Computed values

[r2SCAN] orthorhombic OZn₃ in P222₁, no. 17: unit-cell volume (80 atoms) = 1043 Å³, volume per atom = 13.04 Å³
[PBE] chalcopyrite copper gallium sulfide in I4̄2d, no. 122: conventional cell volume (Z = 4) = 311.2 Å³, volume per atom = 19.45 Å³